AcRh2Sn (R-3m) | r2SCAN | real part of the dielectric function at 633 nm: 1.1 | absorptive part ε$_2$ of the complex permittivity for 633 nm light: 19
ZrMnP (Pnma) | PBEsol | electronic DOS in a window of about ±0.4 eV centered on the Fermi energy: 0.543 states/eV per atom | spin polarization near E$_F$: -22.47 % | maximum spin magnetic moment on a single atom: 1.866 μB
monoclinic GaBi$_3$Se$_3$Te$_3$ (Pm) | revTPSS (remark: doubtful: the gap is so narrow that the bands may be inverted) | reciprocal of the direction-averaged inverse hole effective mass: 0.295 m₀
rhombohedral ordered ZnTe$_{0.5}$Se$_{0.5}$ (R3m), at 300 K | r²SCAN+rVV10 | κ$_{lat}$: 12 W/m-K | lattice thermal conductivity without isotope scattering: 13 W/m-K | lattice thermal conductivity κ$_L$ for 100 nm grains: 6.0 W/m-K | lattice thermal diffusivity (D$_{lat}$): 7.7 mm²/s | constant-volume heat capacity: 1.57 MJ/(m³ K) | specific-heat-weighted anharmonic phonon linewidth in percent of frequency: 1.1
triclinic C$_{20}$H$_{40}$Cl$_2$CoN$_8$O$_6$ (P-1) | r²SCAN+rVV10 | N 2p orbital occupancy per atom: 3.3 | mean energy of the filled nitrogen 2p states measured from the valence band edge: -5.89 eV | H 1s orbital occupancy per atom: 0.6 | mean energy of the filled hydrogen 1s states measured from the valence band edge: -7.23 eV | Co 3d orbital occupancy per atom: 7.2 | mean energy of the filled cobalt 3d states measured from the valence band edge: -1.79 eV
monoclinic C$_{14}$H$_{12}$CdO$_8$S (P2/c) | r²SCAN+rVV10 | O 2p orbital occupancy per atom: 4.9 | mean energy of the filled oxygen 2p states measured from the valence band edge: -3.00 eV | S 3p orbital occupancy per atom: 1.8 | mean energy of the filled sulfur 3p states measured from the valence band edge: -6.54 eV
orthorhombic Pb$_4$Hf$_2$Sb$_2$O$_{13}$ (Imm2) | r2SCAN | valence-band separation E$_{v1}$ − E$_{v2}$: 0.09 eV
Cs2TeN2 (R-3m) | HSE06 (remark: without LO-TO splitting) | maximum zone-center phonon frequency (no LO-TO splitting): 2488 cm^-1
tetragonal Sr$_2$Pt$_3$Zn$_4$Ga (P-4m2) | r2SCAN | L*: 83 | color coordinate a*: 0.00 | yellowness (b*): 9 | chroma C*: 9
trigonal KTl$_3$Zn$_2$F$_8$ (P-3m1) | r2SCAN | E_above_hull: 94 meV atom⁻¹ | E$_{coh}$ per atom: 3.52 eV/atom | calculated density: 5.90 g/cm^3 | formation energy E$_f$ calculated with spin–orbit coupling (SOC): -2.257 eV/atom
Fm-3m Au(111) on P-3m1 MgCl2(0001) | r²SCAN+rVV10 with HSE06 band edges (remark: this method failed a lab check: a barrier's change between two metals on one substrate) | n-SBH: 2.62 eV | p-SBH: 4.39 eV
hexagonal CuHf$_2$O$_5$ (P-6m2) | r2SCAN | total magnetic moment per atom: 0.00 μ_B/atom
orthorhombic CuCdSnO$_4$ (Imma) | r²SCAN+U | E_above_hull: 21 meV atom⁻¹ | calculated density: 6.67 g/cm^3 | formation energy E$_f$ calculated with spin–orbit coupling (SOC): -1.445 eV/atom
tetragonal HfTaSb (I4/mmm) | r2SCAN | C$_{11}$: 158 GPa | C$_{12}$: 140 GPa | C$_{13}$: 101 GPa | C$_{33}$: 293 GPa | C$_{44}$: 33.5 GPa | C$_{66}$: 130 GPa
Ti6Ga2C (Fm-3m) | PET-OMat-S (machine-learned potential) | lowest optical-branch frequency at the BZ center (negative for an imaginary mode): 121.6 cm^-1
BaGa2GeSe6 (P1) | r²SCAN and r²SCAN+rVV10 (remark: signs depend on the cell's orientation) | r62 Pockels coefficient: 1.92 pm/V | r23 Pockels coefficient: -1.77 pm/V | r42 Pockels coefficient: -1.74 pm/V | r21 Pockels coefficient: 1.68 pm/V | r32 Pockels coefficient: 1.28 pm/V | r51 Pockels coefficient: 0.83 pm/V